DFT results

r2SCAN predicts that TcNaO₂ (space group #166) has a cell volume (hexagonal axes, 12 atoms) of 131.2 Å³.
LDA predicts that 4H-SnS2 (space group P63mc) has a unit cell volume of 130.1 Å³, a number of formula units Z of 2 and a volume per atom of 21.68 Å³.
rev-vdW-DF2 gives SbTeSe₄ (space group #5) a unit cell volume of 1291 Å³ and a number of atoms in the cell of 48.
r²SCAN+D3(BJ) gives PbHgF₆ (space group #123) a volume of the conventional unit cell of 166.7 Å³, a number of atoms in the cell of 8 and a volume per atom of 20.84 Å³.
r2SCAN predicts that CaLa2H8 (space group P-3m1) has a cell volume of 131.6 Å³, a number of atoms in the cell of 11 and a volume per atom of 11.96 Å³.
EAM (force field) predicts that CuPtMg₂ (space group #225) has a cell volume of 280.4 Å³ and a number of atoms in the cell of 16.
r2SCAN predicts that HoHSe (space group #187) has a unit-cell volume of 48.66 Å³, a number of formula units Z of 1 and a volume per atom of 16.22 Å³.
Stillinger-Weber (force field) gives Zn₂SeS (space group #8) a unit cell volume of 343.3 Å³ and a number of formula units Z of 4.
r2SCAN predicts that Al₂TiTa₂W₃ (space group #6) has a cell volume (8 atoms) of 128.6 Å³.
r2SCAN gives BaMg2Te3 (space group Cmcm) a volume of the conventional unit cell (Z = 4) of 775.9 Å³ and a volume per atom of 32.33 Å³.
r2SCAN gives Pd₄YCa₃ (space group #123) a unit-cell volume of 172.8 Å³ and a number of formula units Z of 1.
PBE gives PdAgAl4 (space group P4/mmm) a volume of the conventional unit cell of 111.2 Å³, a number of atoms in the cell of 6 and a volume per atom of 18.54 Å³.